{"compound": "Na3LiNiSeO6", "space_group": "C2, No. 5", "method": "r2SCAN+U", "average electron effective mass [m_0]": 0.57}
{"compound": "CsInGeCl6", "space_group": "P312", "method": "r2SCAN+rVV10", "average electron effective mass [m_0]": 1.20}
{"compound": "SmHP4O12", "space_group": "P-1", "method": "DFT-r2SCAN", "average electron effective mass [m_0]": 0.54}
{"compound": "C4H12Cl2PtS2", "space_group": "P21/c", "system": "at 0.5 GPa", "method": "HSE06+D3", "average electron effective mass [m_0]": 1.35}
{"compound": "RbBeH3", "space_group": "P21/c, No. 14", "method": "DFT-r2SCAN", "average electron effective mass [m_0]": 0.88}
{"compound": "IAtCl2", "space_group": "P-1, No. 2", "method": "HISS+SOC", "average electron effective mass [m_0]": 1.05}
{"compound": "NaTl2SbCl6", "space_group": "P21/c, No. 14", "method": "r2SCAN+rVV10", "average electron effective mass [m_0]": 1.00}
{"compound": "CsSbS2", "space_group": "P21/c", "method": "r2SCAN+rVV10", "average electron effective mass [m_0]": 0.64}
{"compound": "AsSeBr", "space_group": "P3m1, No. 156", "method": "rev-vdW-DF2", "average electron effective mass [m_0]": 0.41}
{"compound": "KBa3US6", "space_group": "R-3c", "method": "r2SCAN+rVV10", "average electron effective mass [m_0]": 4.00}
{"compound": "La3YO6", "space_group": "R-3, No. 148", "method": "DFT-r2SCAN", "average electron effective mass [m_0]": 0.63}
{"compound": "Hg2Zn2SeS3", "space_group": "C2, No. 5", "method": "DFT-PBEsol", "average electron effective mass [m_0]": 0.05}